Simulation summary

[GGA-PBEsol] hexagonal In2Lu6Ni (P-62m): unit cell volume (Z = 1) = 217.9 Å³
[GGA-PBE] tetragonal PbSSeSn (P4/mmm): unit cell volume (4 atoms) = 110.1 Å³
[r2SCAN+rVV10] tetragonal Cl4OW (I4): unit cell volume (Z = 2) = 277.2 Å³
[PET-OMat-S (machine-learned potential)] hexagonal Ga2LaLuNi4 (P-6m2): unit cell volume = 135.9 Å³, number of atoms in the cell = 8
[MACE-MPA-0 (machine-learned potential)] tetragonal AlNi (P4/mmm): unit cell volume (Z = 1) = 24.00 Å³
[GGA-PBE] trigonal Cd2PbS2Se (P3m1): unit cell volume (Z = 1) = 181.1 Å³
[PBE0] LaIr3 (R-3m): unit cell volume (hexagonal axes, 36 atoms) = 660.2 Å³
[GGA-PBE] tetragonal AlNi2Sb (P4mm): unit cell volume = 60.04 Å³, number of formula units Z = 1
[GGA-PBEsol] hexagonal CoFe6Pt (P-6m2) (remark: not the ground state): unit cell volume = 95.38 Å³, number of formula units Z = 1
[r2SCAN+D3(BJ)] hexagonal Sb2Te (P-3m1): unit cell volume (9 atoms) = 285.5 Å³
[r²SCAN] orthorhombic B3BeTa4 (Pmm2): unit cell volume (Z = 1) = 92.64 Å³, volume per atom = 11.58 Å³
[PET-OMat-S (machine-learned potential)] Ru2GeAl (P4/mmm): unit cell volume = 54.75 Å³, number of formula units Z = 1, volume per atom = 13.69 Å³
[r2SCANh] TcIn7Ga24P32 (P-43m): unit cell volume (Z = 1) = 1359 Å³, volume per atom = 21.24 Å³
[r2SCAN+rVV10] orthorhombic AlInMgS4 (Imma): unit cell volume = 566.2 Å³, number of formula units Z = 4
[SevenNet-0 (machine-learned potential)] orthorhombic AgBa4CuO8 (Cmmm): unit cell volume = 457.3 Å³, number of atoms in the cell = 28
[r2SCAN+D3(BJ)] orthorhombic B3GaN3P (Imm2) (remark: doubtful: it relaxed to a cell whose proportions differ from the given one's by over 8%): unit cell volume = 249.3 Å³, number of atoms in the cell = 16
[r²SCAN] Ru4IrCoSi2 (P-4m2): unit cell volume (8 atoms) = 106.4 Å³
[GGA-PBEsol] monoclinic IrLa3Pt2 (C2/m): unit cell volume (24 atoms) = 605.7 Å³
[r²SCAN] cubic GeIrLiZr (F-43m): unit cell volume = 244.1 Å³, number of formula units Z = 4, volume per atom = 15.25 Å³
[r2SCAN+rVV10] braggite (PdPt3S4): unit cell volume = 271.7 Å³, number of atoms in the cell = 16
[MACE-MPA-0 (machine-learned potential)] rhombohedral NiRu3ScY (R3m): unit cell volume (hexagonal axes) = 301.0 Å³, number of formula units Z = 3, volume per atom = 16.72 Å³
[vdW-DF2] cuprite (Cu2O): unit cell volume = 86.82 Å³, number of formula units Z = 2
[r²SCAN] Al4CN2O (I-42m): unit cell volume = 172.7 Å³, number of atoms in the cell = 16
[r2SCANh] monoclinic HgO5Si2 (P21/c): unit cell volume = 233.9 Å³, number of atoms in the cell = 16, volume per atom = 14.62 Å³
[r2SCAN+rVV10] hexagonal LiPSr (P63/mmc): unit cell volume (6 atoms) = 131.9 Å³
[HSE06+D3] rhombohedral Bi2KLi4Mg2Sb (R3m): unit cell volume (hexagonal axes) = 678.9 Å³, number of formula units Z = 3
[CHGNet 0.3.0 (machine-learned potential)] rhombohedral Ca3NiO6Ti (R-3c): unit cell volume (hexagonal axes, 66 atoms) = 808.0 Å³, volume per atom = 12.24 Å³
[HSE] triclinic AlFe3InSi3 (P-1): unit cell volume (Z = 2) = 201.3 Å³
[PBE+U] monoclinic BaF10Mn3Sr (C2/m): unit cell volume = 896.4 Å³, number of formula units Z = 4
[GGA-PBEsol] TiCrAl6 (P4/mmm): unit cell volume = 119.1 Å³, number of formula units Z = 1
[PET-OMAD-S (machine-learned potential)] orthorhombic CdMg2O4Zn (Amm2): unit cell volume (16 atoms) = 215.4 Å³
[DFT-LDA] CFN (Imm2): unit cell volume = 84.51 Å³, number of atoms in the cell = 6